First-principles data

r²SCAN shifted to the HSE06 gap run on NaAlNpO5 (C2/c, No. 15) finished: n (E ∥ b, λ = 589 nm) = 1.95, RI at 589 nm (vibration direction 10° from a) = 1.96, refractive index at 589 nm approximately along c* = 2.02
r²SCAN with HSE06 band edges run on majindeite (Mg2Mo3O8), point defect N(O), Wyck. 2b, frac. coords. 1/3 2/3 0.82 finished: ZPL energy for hole capture by the -1 charge state = 1.03 eV, relaxation energy for hole capture in charge state -1 = 0.46 eV, classical NMP hole-capture barrier (initial charge state -1) = 0.18 eV, vertical emission energy for radiative hole capture by the -1 state = 0.57 eV
r²SCAN+U run on RbPbNpCl6 (P-31c) finished: shortest Np–Cl bond length = 2.76 Å, shortest Pb–Cl bond length = 2.90 Å, shortest Rb–Cl bond length = 3.33 Å
DFT-r2SCAN run on MgNi4Ag (F-43m, No. 216) finished: nickel site moment = 0.48 Bohr magnetons
DFT-r2SCAN run on stannic oxide (SnO2) (P42/mnm, No. 136), interstitial Cl (Cl(i)) diffusion, rutile, singly negative finished: migration barrier Em in the [0 0 1] direction = 0.20 eV, three-dimensional diffusion barrier (upper limit) = 1.20 eV
r²SCAN+rVV10 run on I4/mcm BaTe2(112) grown on I-42d CdSiAs2(110) finished: work of separation = 0.561 J m⁻², shortest interfacial contact distance = 2.63 Å, interfacial dipole energy = -0.971 eV
r²SCAN+rVV10 with HSE06 band edges run on WMoSe4 (P-6m2), Se on Mo's site, in the growth that favours it most (remark: further charges may be stable) finished: formation energy with the Fermi level at midgap = 2.97 eV
DFT-r2SCAN run on MgRh2Bi (P4/mmm, No. 123) finished: intraband plasma frequency = 5.63 eV, r.m.s. Fermi speed = 8.13 ×10⁵ m/s, ρλ = 13.5 ×10⁻¹⁶ Ω m², plasma frequency along the direction where it is lowest = 4.47 eV, Drude plasma energy (maximum over directions) = 7.41 eV, ρ × λ (best axis) = 7.87 ×10⁻¹⁶ Ω m²
Meep, on r²SCAN run on HfCoGa (P-62m) finished: wire-grid extinction ratio (ER) at λ = 248 nm = 29.4 dB, transmission of the wire grid at 248 nm = 49 %
DFT-r2SCAN run on lead metastannate (PbSnO3) (I4/mcm, No. 140) finished: heat of formation = -1.61 eV atom⁻¹
DFT-HSE06 run on Cu2SnO4 (I41/amd, No. 141) finished: maximum magnetic moment on an individual atom = 0.75 Bohr magnetons, magnetic polarization J = 0.00 T, energy of the lowest non-ferromagnetic order relative to the ferromagnetic state = -10 meV per magnetic atom
DFT-r2SCAN run on NaClO2 (C2/c, No. 15) finished: electron effective mass in a direction tilted 4 degrees from the a axis = 0.83 m_0, electron effective mass along [010] = 1.0 m_0, electron effective mass at 4° from the normal to the ab plane = 1.9 m_0
r²SCAN+rVV10 run on C2/m Ga4GeO8(001) on Imma Zn2SnO4(001) [spinel (100)] finished: work of separation = 1.58 J m⁻², shortest interfacial contact distance = 1.93 Å
r²SCAN+rVV10 run on C12H14CuN4O5 (C2) finished: C44 = 10.2 GPa, C55 = 13.6 GPa, C66 = 8.7 GPa, C15 = 10.4 GPa, C25 = 4.2 GPa, C35 = -8.9 GPa
r²SCAN+rVV10 run on C9H9N3O5 (P21, No. 4) finished: convex hull distance ΔE_hull = 440 meV atom⁻¹, energy of cohesion = 4.77 eV atom⁻¹, ρ = 1.68 g/cm^3
DFT-r2SCAN run on MgAg on Si(111) finished: areal energy density of the interface = 0.66 J m⁻²